Calculated properties

r2SCAN predicts that GdPdIn2 in Cmcm has a calculated E_g of 0.0 eV.
PBEsol gives Al₄PdIr in C2/m, no. 12 a bulk modulus B_0 of 157 GPa.
r2SCAN gives K₃SrCm₂O₆ in C2/m, no. 12 a formation energy with SOC of -2.592 eV per atom and a Fermi-level DOS including spin-orbit effects of 0.44 per eV per atom.
r2SCAN gives rock-salt BiSc in Fm-3m, no. 225 an elastic shear modulus of 36 GPa and a Young's modulus (Y) of 92 GPa.
r²SCAN+rVV10 gives Sn₂La₆Te₃Se in C2/m, no. 12 a product of resistivity and electron mean free path along the least favourable axis of 33.1 ×10⁻¹⁶ Ω m².
r2SCAN predicts that NbScCa₂O₆ in C2/m, no. 12 has a Pugh's ratio B/G of 1.83, a longitudinal sound velocity v_L of 8.29 km s⁻¹, a v_t of 4.66 km s⁻¹, an average sound speed v_avg of 5.19 km s⁻¹, a Debye temperature T_D of 669 K and a minimum lattice thermal conductivity of 1.8 W/(m K).
r2SCAN predicts that Zn₃PtNi₂La₃ in P-62m, no. 189 has a bulk modulus B_0 of 79 GPa.
r2SCAN gives GaPdRuSc in F-43m, no. 216 an imaginary part of the dielectric constant due to interband transitions at 3 eV of 14 and an imaginary part of the dielectric constant due to interband transitions at 5 eV of 12.
r2SCAN gives Sn₈Mg₈La₅ in C2/m, no. 12 a Fermi-level DOS including spin-orbit effects of 0.32 per eV per atom.
r²SCAN+rVV10 predicts that AcSm₂Rb₃Te₆ in C2/m, no. 12 has an electron effective mass of 0.51 mₑ.
HSE06 gives VPuCl₅ in P2₁/m, no. 11 a largest magnitude of the magnetisation integrated over one Pu-centred atomic sphere of 4.69 μ_B and a largest magnitude of the magnetisation integrated over one V-centred atomic sphere of 2.50 μ_B.
r2SCAN gives Y6CO2N3 in C2/m an imaginary part of the dielectric constant due to interband transitions at 0.5 eV of 6.9, an imaginary part of the dielectric constant due to interband transitions at 0.75 eV of 1.6, an imaginary part of the dielectric constant due to interband transitions at 1 eV of 0.68, an imaginary part of the dielectric constant due to interband transitions at 1.25 eV of 0.37, an imaginary part of the dielectric constant due to interband transitions at 1.5 eV of 0.46 and an imaginary part of the dielectric constant due to interband transitions at 2 eV of 3.3.
r²SCAN+rVV10 gives C₁₁H₁₉Cl₂FeN₂PS in P-1, no. 2 a shortest N–H distance of 1.03 Å, a shortest H–C distance of 1.08 Å, a shortest N–C distance of 1.34 Å, a shortest N–P distance of 1.68 Å, a shortest P–S distance of 2.00 Å and a shortest N–Fe distance of 2.10 Å.
r²SCAN+U predicts that Al₂CuO₄ in I4₁/amd, no. 141 has a shortest Al–O distance of 1.90 Å and a shortest Cu–O distance of 1.95 Å.
HSE06 + SOC gives electrons as charge carriers in SrZn(OH)₄·H₂O in P-1, no. 2 a highest power factor normalised by the relaxation time at 300 K of 2.8 ×10¹⁰ W/(m K² s), a highest power factor normalised by the relaxation time at 600 K of 7.9 ×10¹⁰ W/(m K² s) and a highest power factor normalised by the relaxation time at 900 K of 14 ×10¹⁰ W/(m K² s).
r²SCAN with HSE06 band edges predicts that the Al_Si defect in Y₄BaSi₅O₁₇ in P2₁/m, no. 11 (atomic position 2e: 0.06, 0.25, 0.78) (remark: further charges may be stable) has a number of unpaired electrons (q = 0) of 1 and a number of unpaired electrons (q = -1) of 0.00.